First-principles data

With PBE0, we obtain for Cs2BiOF5 (I4mm) a volume of 24.0 Å³/atom.
With hybrid DFT (HSE06), we obtain for YSnF7 (P21/c) an electronic permittivity of 2.12, a refractive index of 1.46, a birefringence of 0.005, a reflectance below the gap of 0.035 and an electronic polarisability of 8.49 Å³ per formula unit.
With DFT (PBEsol), we obtain for monoclinic Y3CeS6 (010) (P2_1/m) (slab thickness = 7.8 Å) a mean distance to the nearest neighbour of 2.618 Å, a distance between the film's outermost nuclei of 6.677 Å and a shortest distance between two atoms of 2.519 Å.
With r2SCAN+rVV10, we obtain for NaSrTbCl6 (P-31c) an electron mass (in the ab plane) of 1.7 m_e and an electron mass (along c) of 3.0 m_e.
With r2SCAN+rVV10, we obtain for rhombohedral AgSb3 (R-3m) a density of 7.59 g/cm³, an energy above competing phases of 110 meV/atom, a cohesive energy of 2.78 eV/atom and a states at Fermi level of 0.48 per eV per atom.
With DFT (r2SCAN), we obtain for the vacancy-strontium pair (VO–SrLa) in hexagonal La2O3 (P-3m1) a metastable transition level above valence band (-1/-2) of 4.37 eV and a metastable transition level above valence band (-2/-3) of 4.27 eV.
Calculations on CuSiO3 (Pmma) with DFT (LDA) (remark: not the ground state) yield a net magnetic moment of 0.20 μB/atom.
Calculations on orthorhombic Ir5Ba6O16 (Cmce) with DFT (r2SCAN) yield an electrons per atom (filled shells, Ba 5p) of 5.9, a band centre from the Fermi level (filled shells, Ba 5p) of -12.26 eV, an electrons per atom (filled shells, Ir 5d) of 6.7, a band centre from the Fermi level (filled shells, Ir 5d) of -3.99 eV, an electrons per atom (filled shells, O 2p) of 5.0 and a band centre from the Fermi level (filled shells, O 2p) of -4.00 eV.
Calculations on TiMoP2 (P-3m1) with DFT (r2SCAN) yield a plasma frequency of 3.40 eV, a rms Fermi velocity of 3.81 ×10⁵ m/s, a resistivity times mean free path of 17.0 ×10⁻¹⁶ Ω m², a lowest plasma frequency of 3.03 eV, a highest plasma frequency of 3.57 eV and a resistivity times mean free path along best axis of 15.5 ×10⁻¹⁶ Ω m².
Calculations on (C6H12N10)Cl2 (P-1) with r2SCAN+rVV10 shifted to the HSE06 gap yield a theoretical onset above band gap of 0.17 eV, an onset of direct absorption at 10 per μm of 3.18 eV, a direct absorption at 589 nm of 0.00 per μm and an efficiency of an ideal solar cell 0.5 μm thick by direct absorption of 2.7 %.
With AM05, we obtain for tetragonal Ni2LuB2C (I4/mmm) (+1.5% uniaxial deformation along [001]) a density of states within about 0.2 eV of the Fermi level of 0.509 states/eV per atom, an energy relative to the unstrained cell of 2.118 meV/atom and a uniaxial stress, positive in tension of 4.351 GPa.
With DFT (r2SCAN), we obtain for BaSrTe2O8 (P-3m1) a mean electron effective mass of 0.54 m_e.